First-principles data

DFT-r2SCAN gives Ni12IrZn3 (P4/mmm) a M_tot of 6.79 μB per formula unit.

OFR2 gives tetragonal Ni3P a M_tot of 0.00 μB per formula unit.

r2SCAN+rVV10 predicts that Rb3BeCl5 (Fm-3m) has a M_tot of 0.00 μB per formula unit.

DFT-PBEsol predicts that B2 FeCo (Pm-3m) has a M_tot of 4.53 μB per formula unit.

DFT-r2SCAN gives Hf2RuAu (P4/nmm) a M_tot of 0.00 μB per formula unit.

r2SCAN+U gives MnInF5 (C2/c) a M_tot of 0.00 μB per formula unit.

DFT-r2SCAN predicts that MnGa2O4 (C2/m) (remark: not the ground state) has a M_tot of 5.00 μB per formula unit.

HISS predicts that Sc4HfTiIn6 (I4/mmm) (remark: another spin order may be lower) has a M_tot of 1.90 μB per formula unit.

DFT-r2SCAN gives SrNb (P-3m1) a M_tot of 0.01 μB per formula unit.

DFT-HSE06 predicts that Tl2HfO2F2 (I4/mmm) has a M_tot of 0.00 μB per formula unit.

DFT-PBEsol predicts that cubic MgZrF6 has a M_tot of 0.00 μB per formula unit.

DFT-r2SCAN gives BiGeSbO6 (P312) a M_tot of 0.00 μB per formula unit.

DFT-r2SCAN predicts that Sc3BO2 (P6_3/mmc) has a M_tot of 0.00 μB per formula unit.

r2SCAN+U gives BiCoPa2O8 (I-4) a M_tot of 0.00 μB per formula unit.

DFT-PBE predicts that LiPt3 (Pm-3m) has a M_tot of 0.00 μB per formula unit.

DFT-PBEsol predicts that RbTiOSe (Pmm2) (remark: another spin order may be lower) has a M_tot of 1.0 μB per formula unit.

r2SCAN+rVV10 gives Ba4AsTe2Br (R-3m) a M_tot of 0.00 μB per formula unit.

DFT-r2SCAN gives BaSrPbRuO6 (F-43m) (remark: not the ground state) a M_tot of 3.19 μB per formula unit.

DFT-r2SCAN gives RhF7 (Fmm2) a M_tot of 0.00 μB per formula unit.

r2SCAN+U gives SrCaMn2O6 (Pmc2_1) a M_tot of 0.00 μB per formula unit.

DFT-r2SCAN predicts that Ca2RhRuO6 (C2/m) has a M_tot of 1.0 μB per formula unit.

DFT-r2SCAN predicts that NaMnZnSb2 (P3m1) has a M_tot of 4.05 μB per formula unit.

N12 gives CsTlRuBr6 (I-4m2) (remark: another spin order may be lower) a M_tot of 2.00 μB per formula unit.

r2SCAN+D4 gives RhBi2 (P-1) a M_tot of 0.00 μB per formula unit.